Within r2SCAN+rVV10, Na2ThPa2Te6 in C2/m is found to have a thorium 6d occupation number per atom of 2.6, a thorium 5f occupation number per atom of 0.5, an occupied Th 5f band center relative to the Fermi level of -2.51 eV, a protactinium 6d occupation number per atom of 2.5, a protactinium 5f occupation number per atom of 1.9 and an occupied Pa 5f band center relative to the Fermi level of -0.80 eV.
Within r2SCAN, Pb₃Cd₃(BO₃)₄ in P6₃/m, No. 176 is found to have a boron 2p occupation number per atom of 1.0, a centre of gravity of the occupied B 2p states with respect to the top of the valence band of -4.53 eV, an oxygen 2p occupation number per atom of 5.0 and a centre of gravity of the occupied O 2p states with respect to the top of the valence band of -2.98 eV.